DFT results

- AgCuPdO2 [C2/m]: r2SCAN calculated density 7.99 g/cm^3, formation energy with respect to competing phases 61 meV atom⁻¹, atomisation energy per atom 3.82 eV atom⁻¹, N(EF) 0.17 per eV per atom
- tetragonal intermetallic TaFe6Al [P4/mmm, tetragonal]: PBEsol calculated density 9.421 g/cm^3, mean nearest-neighbor separation 2.511 angstrom, a 3.551 angstrom, lattice parameter c 7.590 angstrom, average distance from the Al site to its 12 nearest neighbors 2.528 angstrom
- CaSiP2 [I-42d]: r2SCAN calculated density 2.49 g/cm^3, formation energy with respect to competing phases 27 meV atom⁻¹, atomisation energy per atom 4.18 eV atom⁻¹
- tetragonal Hg2SiTe4 [I-42m, tetragonal]: r²SCAN+rVV10 calculated density 6.65 g/cm^3, formation energy with respect to competing phases 18 meV atom⁻¹, atomisation energy per atom 2.46 eV atom⁻¹